Calculated properties

Q: What does r2SCAN+rVV10 with independent particles and HSE06's gap, at long wavelengths give for ordered La2SnBr0.5Cl1.5 in P3m1, trigonal (gap: HSE06, wavelength: 589, thickness: 500)?
A: The static refractive index in the independent-particle approximation is 3.39 and the long-wavelength birefringence in the independent-particle approximation is 0.494.

Task: estimate the r2SCAN+rVV10 with independent particles and HSE06's gap, at long wavelengths result for IrVO4 in P21 (gap: HSE06, wavelength: 589, thickness: 500).
Answer: static refractive index in the independent-particle approximation 3.56 and long-wavelength birefringence in the independent-particle approximation 0.571